Simulation summary

Cu<sub>3</sub>Sb:Ni,Al (4 Ni_Cu per 18 Cu sites, 1 Al_Sb per 6 Sb sites)
functional: r2SCAN meta-GGA
volume change on forming from the elements: -13.3 %
heat of formation: -0.00484 eV/atom
energy above competing phases: 0.12 eV/atom